First-principles data

We ran r2SCAN+rVV10 with HSE06 band edges on Zn on Sn's site in ZnSnSb2 [I-42d] (remark: further charges may be stable) and found that its (0/-1) CTL above the VBM is 0.02 eV, its (0/-1) CTL below the CBM is 0.56 eV, its (-1/-2) CTL above the VBM is 0.07 eV and its (-1/-2) CTL below the CBM is 0.51 eV.
When Sc3HfN4 [Pm-3m] (start: PBEsol) is calculated with G₀W₀@PBEsol, the τe at 2 eV (G₀W₀, PBEsol starting point) is 7.6 fs, the hot-electron inelastic scattering length at 2 eV by G0W0 starting from PBEsol is 6.1 nm and the hot-electron inelastic scattering length at 5 eV by G0W0 starting from PBEsol is 1.3 nm.
We ran r2SCAN+rVV10 with HSE06 band edges on thulium on the tin site in α-stannous selenide [Pnma, No. 62] (under the most favorable growth conditions for the defect) (remark: further charges may be stable) and found that its defect formation energy ΔHD,q (q = +1, EF = EV) is 0.52 eV and its defect formation energy ΔHD,q (q = 0, EF = EV) is 1.55 eV.
When Na₂PuZr₂Te₆ [C2/m] is calculated with r2SCAN+rVV10, the mean atoms-in-molecules (AIM) basin volume for Na is 9.9 Å^3, the mean atoms-in-molecules (AIM) basin volume for Pu is 22.9 Å^3, the mean atoms-in-molecules (AIM) basin volume for Zr is 15.6 Å^3 and the mean atoms-in-molecules (AIM) basin volume for Te is 45.2 Å^3.
We ran r²SCAN on BZBP [Pmn2₁] and found that its phonon free energy Fph(50 K) is 100 meV per atom, its phonon free energy Fph(100 K) is 98 meV per atom, its phonon free energy Fph(200 K) is 90 meV per atom, its phonon free energy Fph(298 K) is 75 meV per atom, its phonon free energy Fph(600 K) is 1 meV per atom and its phonon free energy Fph(1000 K) is -147 meV per atom.
We ran r²SCAN on Y5Si2Sb [I4/mcm] and found that its shear modulus G is 35.5 GPa, its Young's modulus of elasticity is 89.6 GPa, its transverse contraction ratio is 0.26, its density ρ is 5.01 g/cm³, its bulk modulus of elasticity is 62.7 GPa and its A^U is 0.84.
When HfSn₄S₆Se₄ [P3m1] (-0.75% (0001) biaxial strain) is calculated with r2SCAN+D3(BJ), the strain along the (0001) plane normal is 0.524 %.
When HfCo₂Ir [P4/mmm] is calculated with r²SCAN (remark: With all its spins parallel, the crystal lies 12 meV per spin above this order in r2SCAN, which is far less than in the model. So its spins don't follow the model, and none of these values can be relied on), the antiferromagnetic-to-paramagnetic transition temperature is 757 K, the magnetic transition temperature (MFA) is 983 K, the Curie–Weiss temperature is 721 K, the spin wave (SW) bandwidth WSW is 557 meV and the maximum spin-wave velocity is 54 km s⁻¹.
We ran r2SCAN+rVV10 on Cs4LaAc3Se8 [R-3m] and found that its mean atomic volume is 38 Å³/atom.
We ran r²SCAN on LiTbO₂ [Pnma] (remark: 4f levels left out) and found that its energy above the convex hull is 0.0 meV per atom and its density ρ is 6.53 g/cm³.
We ran r2SCAN+rVV10 on Ba₁₂Sb₅P₂ [C2/m] and found that its ΔHf is -1.1 eV atom⁻¹.
We ran r²SCAN on Zr4RuRh3 [P4/mmm] and found that its DOS at EF is 0.83 per eV per atom.
We ran r²SCAN on MgCd₄S₅ [Imm2] and found that its reciprocal of the direction-averaged inverse hole effective mass is 0.471 mₑ and its max. Γ phonon freq. (computed cell) is 346.7 cm-1.
When Cu₂MnSnSe₃S [Cm] is calculated with r²SCAN, the Vzz(Cu) is -1.46 ×10²¹ V/m², the Cu quadrupolar asymmetry parameter ηQ is 0.43, the Cu quadrupolar coupling constant CQ (absolute value) is 7.77 MHz, the frequency of the uppermost Cu NQR line is 4.00 MHz, the Vzz(Mn) is -1.52 ×10²¹ V/m² and the Mn quadrupolar asymmetry parameter ηQ is 0.25.
We ran r²SCAN on SrCuInS₃ [Cmcm] and found that its mean atomic volume is 21 Å³/atom.
We ran r²SCAN on Ba3Y2Cu2PtO10 [C2/m] and found that its effective mass of electrons is 26.00 mₑ.
We ran SOGGA on neutral Nb_Mo in NbWMoS₆ [P3m1] (calculated in a cell of 36 atoms) and found that its DOS near EF (about ±0.4 eV) is 0.349 states/eV per atom.
When MoSi₂N₄/MgAl₂Se₄ bilayer is calculated with HSE06 with r2SCAN's spin-orbit shift, the computed band gap of MgAl₂Se₄ is 2.101 eV and the computed band gap of MoSi₂N₄ is 2.396 eV.
We ran r2SCAN+rVV10 on SrZn₂P₂ (0001) [P3̄m1] deposited on CaMg₂Sb₂ (0001) [P3̄m1] and found that its interface separation energy is 0.86 J m-2, its smallest cross-interface atomic separation is 2.68 Å and its interfacial dipole energy is 0.61 eV.
When Mg3Pt3Al [Cmmm] is calculated with r²SCAN, the imaginary dielectric function ε2 (interband only) at 3 eV is 7.9 and the imaginary dielectric function ε2 (interband only) at 5 eV is 5.5.
We ran PET-OMAD-S (machine-learned potential) on LaScNi2Sn2 [P-3m1] (at 1 GPa) (remark: without LO-TO splitting) and found that its highest optical phonon frequency at Γ is 224 cm-1.
When CaRuGe₃ [P6₃/mmc] is calculated with r²SCAN (remark: metallic, and in good metals electrons carry most of the heat), the K/μ is 2.42, the compressional wave velocity is 5.06 km s⁻¹, the shear sound velocity is 2.61 km s⁻¹, the Debye sound velocity vD is 2.93 km s⁻¹, the TD is 329 K and the κL,min is 0.82 W/mK.
When Y₂Mn₂C₃ [C2/m] is calculated with r²SCAN, the antiferromagnetic-to-paramagnetic transition temperature is 598 K, the magnetic transition temperature (MFA) is 890 K, the spin wave (SW) bandwidth WSW is 419 meV and the maximum spin-wave velocity is 94 km s⁻¹.
We ran HSE06 + spin-orbit coupling on CB electrons in cadmoselite (cadmium selenide) and found that its maximum S²σ/τ at 300 K is 1.3 ×10¹⁰ W/(m K² s), its maximum S²σ/τ at 600 K is 3.7 ×10¹⁰ W/(m K² s) and its maximum S²σ/τ at 900 K is 6.6 ×10¹⁰ W/(m K² s).
We ran r2SCAN+U on PbNi(SO₄)₂ [C2/m] and found that its hole mass along the b-axis is 2.8 mₑ and its mh at 3° to [100] is 3.6 mₑ.
We ran r²SCAN on neutral V_O in Pb₂Ti₃O₈ [C2/m] (remark: unsure) and found that its ΔM_tot per vacancy is 0.00 μB.
When CdAlBSnO₆ [R3] is calculated with r²SCAN (remark: doubtful), the reciprocal of the direction-averaged inverse hole effective mass is 4.125 mₑ.
When La₂Pd₅Zn₁₂ [R3̄m] is calculated with r²SCAN, the reflectivity (450 nm) is 52 %, the reflectivity (550 nm) is 60 %, the reflectivity (633 nm) is 66 % and the reflectivity (650 nm) is 67 %.
When the (10-1) surface of Ca2AgTaO6 [P21/m] is calculated with r²SCAN, the surface formation energy is 1.1 J m-2.
When infinite-layer CaCuO₂ is calculated with r²SCAN, the energy above the convex hull is 8 meV per atom, the cohesive energy per atom is 4.92 eV atom⁻¹ and the density ρ is 4.84 g/cm³.
We ran r²SCAN on BaSc2O(BO3)2 [R32] and found that its Vzz(Ba) is -4.85 ×10²¹ V/m², its Ba quadrupolar asymmetry parameter ηQ is 0.00, its Ba quadrupolar coupling constant CQ (absolute value) is 27.7 MHz, its frequency of the uppermost Ba NQR line is 13.8 MHz, its Vzz(Sc) is -5.32 ×10²¹ V/m² and its Sc quadrupolar asymmetry parameter ηQ is 0.00.
We ran r²SCAN on Ba₆Er₂Ga₄O₁₅ [P2/c] (remark: 4f levels left out) and found that its computed minimum direct band gap is 4.25 eV.